Computed values

- barium palladium aluminum boride (Ba2Pd6AlB) (R-3m, #166): r2SCAN worst-axis ρ_0λ 30.6 ×10⁻¹⁶ Ω m²
- rubidium palladium uranium sulfide (Rb2Pd4U6S17) (P4/mnc, #128): r2SCAN saturation magnetization 0.20 T
- intermetallic Ni4PdPt4 (I4/mmm, #139): r2SCAN site-projected magnetic moment of Ni 0.99 Bohr magnetons, site-projected magnetic moment of Pd 0.34 Bohr magnetons, site-projected magnetic moment of Pt 0.36 Bohr magnetons
- Al3BN3P (P3m1, #156): r2SCAN lowest optical phonon frequency at Γ (imaginary shown as negative) 145.3 cm^-1
- Zr3Te(100) (I-4) on top of Ba2ZnO3(001) (C2/c): r²SCAN+rVV10 with HSE06 band edges (remark: this method failed a lab check: a barrier's change between two metals on one substrate) Schottky barrier to the conduction band 0.316 eV, Schottky barrier to the valence band 4.15 eV
- intermetallic Hf2TaPd (P4/mmm, #123): r2SCAN shear modulus 46.1 GPa, modulus of elasticity 126 GPa, ν 0.36, theoretical density 14.1 g/cm^3, bulk modulus 152 GPa, elastic anisotropy (universal index) 3.4
- PbTa2O6 (lead metatantalate) (C2/c, #15): r2SCAN ΔE_f -2.76 eV per atom
- francium zirconium tungsten oxide (Fr2ZrW3O12) (C2, #5): r²SCAN+U energy above the ground-state hull 0.0 meV/atom, theoretical density 7.32 g/cm^3
- Sr2LuNbO6 double perovskite, neutral Vac_O, O-rich: r2SCAN E_f 6.86 eV
- Bi3ScO6 (Ia-3): r2SCAN calculated energy gap 2.53 eV
- K3V5O14 (P31m): r2SCAN theoretical density 3.02 g/cm^3, formation energy with respect to competing phases -12 meV/atom, atomization energy per atom 5.53 eV per atom
- Sc5Ge3S (P6_3/mcm, #193), (10-10) face, top layer Sc, then Sc and Ge and, on the other side, top layer ScGeS, then Sc: r2SCAN surface energy averaged over both terminations 1.50 J/m2, tensile surface stress averaged over both faces and all in-plane directions 1.0 N/m
- fluorite-type nickel disilicide, B–vacancy pair moving on the Si sublattice: r2SCAN migration barrier in all three dimensions 1.60 eV
- AgTiIO6 (P312): r²SCAN+rVV10 theoretical density 5.44 g/cm^3, formation energy with respect to competing phases 53 meV/atom, atomization energy per atom 4.24 eV per atom
- MgWO4 (magnesium wolframate) (P2/c, #13), at 600 K: r2SCAN median mean free path (MFP) of heat-conducting phonons 11 nm, median velocity of the phonons responsible for heat conduction 2.6 km/s, median τ_ph (heat carriers) 4.0 ps
- Na3AgGe (Cmcm): HSE06 calculated energy gap 0.00 eV
- chalcopyrite CuGaTe2 (I-42d), +1.5% uniaxial strain along [110]: DD-PBE0 calculated minimum direct band gap 0.815 eV [experiment: unstrained CuGaTe2 (chalcopyrite, I-42d): band gap 1.23 eV]
- SrCaTi2O6 (Pmc21), S substituting for O (site 4 of 4), 1 in 24: r2SCAN calculated largest eigenvalue gap in the neighborhood of the Fermi level 2.629 eV, calculated E_gap (HOMO-LUMO) 2.629 eV
- NaB3S5 (P1, #1): r2SCAN energy above the ground-state hull 28 meV/atom, atomization energy per atom 4.50 eV per atom, theoretical density 2.06 g/cm^3
- yttrium copper sulfide (YCu3S3) (P-31m, #162): r²SCAN + spin-orbit coupling intrinsic Seebeck coefficient at 900 K 128 uV/K
- cassiterite (tin(IV) oxide), N_O, in the growth that favours it most: r²SCAN with HSE06 band edges (remark: further charges may be stable) defect formation energy with E_F halfway between the VBM and CBM 2.72 eV
- potassium zinc oxide (K2Zn6O7) (P4_2/mnm, #136): r2SCAN Zn–O nearest-neighbor distance 1.86 Å, K–O nearest-neighbor distance 2.74 Å
- Ba(AsF6)2 (P1): r²SCAN+rVV10 and r²SCAN longitudinal piezoelectric e constant maximised over direction 0.13 C m⁻², magnitude of the hydrostatic piezoelectric strain constant 1.2 pC/N, maximum k_t² 0.9 %, maximum clamped-film piezoelectric constant e_31,f 0.14 C m⁻², largest energy harvesting figure of merit e_31,f²/ε 0.44 GPa
- intermetallic V3MnFe2 (Cmmm, #65): r²SCAN + spin-orbit coupling magneto-crystalline anisotropy energy E_MCA 0.0036 meV per magnetic atom, magnetic anisotropy field H_K 0.40 T, κ (magnetic hardness) 0.86, theoretical maximum energy product 15 kJ/m³, spin magnetization 0.27 T
- LaAsO3 (P2_1/m, #11), hole transport: HSE06 + spin-orbit coupling Seebeck coefficient α for a doping density of 1e+18/cm³ at 600 K 731 uV/K, Seebeck coefficient α for a doping density of 1e+19/cm³ at 600 K 533 uV/K, Seebeck coefficient α for a doping density of 1e+20/cm³ at 600 K 337 uV/K, Seebeck coefficient α for a doping density of 1e+21/cm³ at 600 K 151 uV/K
- intermetallic MnPtZn2 (Fm-3m, #225): r2SCAN optical dielectric constant (real part, 633 nm) -4.6, Im(ε) at 633 nm 10
- intermetallic WMo5Al2 (P-4m2, #115): r2SCAN second-order elastic constant C11 464 GPa, second-order elastic constant C12 134 GPa, second-order elastic constant C13 127 GPa, second-order elastic constant C33 470 GPa, second-order elastic constant C44 113 GPa, second-order elastic constant C66 117 GPa
- Mg2NbPd3 (P4/mmm), +2% biaxial strain in the (100) plane: HSE06 calculated energy gap 0.00 eV
- intermetallic Ba3Sr2Al5Sn (P-6m2, #187): r2SCAN Fermi-level DOS including spin-orbit effects 0.41 per eV per atom
- Si2SeS3 (Cm, #8): r2SCAN fixed-lattice dE_CBM/dT at room temperature -0.28 meV/K, zero-point renormalization of the conduction band minimum at fixed lattice parameters -85 meV, phonon-induced CBM shift at room temperature in a fixed cell -138 meV
- strontium indium oxide (Sr3In2O6) (I4/mmm, #139): r²SCAN shifted to the HSE06 gap calculated offset of the absorption onset above the band gap 0.94 eV, direct optical absorption onset E_onset at 10 μm⁻¹ 3.55 eV, direct optical absorption coefficient α at λ = 589 nm 0.00 per μm, theoretical maximum power conversion efficiency of a 0.5 μm thick solar cell from direct absorption 1.9 %
- CsBa2SnS4Cl (I4/mcm, #140): r²SCAN and r²SCAN+rVV10 electronic dielectric constant 4.28, ε_ionic 5.60, index of refraction 2.07, refractive index anisotropy (Δn) 0.137, reflectance R (hν < E_g) 0.121, clamped-ion polarisability 33.6 Å³ per formula unit